Task: estimate the HSE06+SOC result for holes in lithium hexafluoroplatinate(IV) (P4_2/mnm, #136) (remark: The holes are so heavy that they may hop rather than move in bands, which the calculation assumes).
Answer: (PF/τ)_max (300 K) 3.3 ×10¹⁰ W/(m K² s), (PF/τ)_max (600 K) 2.0 ×10¹⁰ W/(m K² s) and (PF/τ)_max (900 K) 1.4 ×10¹⁰ W/(m K² s)

Task: estimate the DFT (PBEsol) result for the Cr-Ga compound CrGa12 (Im-3, #204).
Answer: mass density 7.054 g/cm³, ⟨d_NN⟩ 2.687 Å, lattice parameter a 7.479 Å and mean Ga-site bond distance (CN = 11) 2.792 Å